Calculated properties

Ba$_4$Ag$_2$Zn [I4/mmm] was studied in r²SCAN, where its bulk modulus equals 20 GPa. Ce replacing Hf ($\mathrm{Ce_{Hf}}$) in polar orthorhombic HfO$_2$ [Pca2$_1$] was studied in HSE06, where its transition level above valence band (0/-1) equals 3.39 eV and its transition level below conduction band (0/-1) equals 2.70 eV.